{"formula": "WFe5", "sg": "F-43m", "xc": "r2SCAN", "sizes of spin moments (with spin-orbit coupling, W) [μB]": 0.73, "net spin moment (with spin-orbit coupling) [μB per formula unit]": 11.54}
{"formula": "Fr2LiEuAt6", "sg": "Fm-3m", "xc": "r2SCAN+rVV10", "sizes of spin moments (with spin-orbit coupling, Eu) [μB]": 6.63, "net spin moment (with spin-orbit coupling) [μB per formula unit]": 6.43}
{"formula": "monoclinic FrGdMo2O8", "sg": "P2/c", "xc": "r2SCAN+U", "sizes of spin moments (with spin-orbit coupling, Gd) [μB]": 6.84}
{"formula": "KOsBr6", "sg": "R-3m", "xc": "r2SCAN+rVV10", "sizes of spin moments (with spin-orbit coupling, Os) [μB]": 1.57}
{"formula": "tetragonal CrFePt2", "sg": "I-4m2", "xc": "r2SCAN", "sizes of spin moments (with spin-orbit coupling, Cr) [μB]": 3.12, "sizes of spin moments (with spin-orbit coupling, Fe) [μB]": 3.31, "sizes of spin moments (with spin-orbit coupling, Pt) [μB]": 0.19, "net spin moment (with spin-orbit coupling) [μB per formula unit]": 0.25}
{"formula": "tetragonal LuU4O4S5", "sg": "I4/mmm", "xc": "r2SCAN", "sizes of spin moments (with spin-orbit coupling, U) [μB]": 1.71, "net spin moment (with spin-orbit coupling) [μB per formula unit]": 0.15}
{"formula": "tetragonal NpOS", "sg": "P4/nmm", "xc": "r2SCAN", "sizes of spin moments (with spin-orbit coupling, Np) [μB]": 2.56, "net spin moment (with spin-orbit coupling) [μB per formula unit]": 2.86}
{"formula": "UTiSe4", "sg": "P2/m", "xc": "r2SCAN+rVV10", "sizes of spin moments (with spin-orbit coupling, U) [μB]": 1.68, "sizes of spin moments (with spin-orbit coupling, Ti) [μB]": 0.26, "net spin moment (with spin-orbit coupling) [μB per formula unit]": 1.90}
{"formula": "CrAu6In", "sg": "P4/mmm", "xc": "r2SCAN", "sizes of spin moments (with spin-orbit coupling, Cr) [μB]": 3.86}
{"formula": "trigonal BaPuTiO6", "sg": "P-31c", "xc": "r2SCAN", "sizes of spin moments (with spin-orbit coupling, Pu) [μB]": 1.84, "net spin moment (with spin-orbit coupling) [μB per formula unit]": 1.81}
{"formula": "monoclinic MgNiPuO6", "sg": "C2/c", "xc": "r2SCAN+U", "sizes of spin moments (with spin-orbit coupling, Ni) [μB]": 0.98, "sizes of spin moments (with spin-orbit coupling, Pu) [μB]": 1.02, "net spin moment (with spin-orbit coupling) [μB per formula unit]": 0.05}
{"formula": "rhombohedral BiWO2", "sg": "R-3m", "xc": "r2SCAN+U", "sizes of spin moments (with spin-orbit coupling, W) [μB]": 1.51}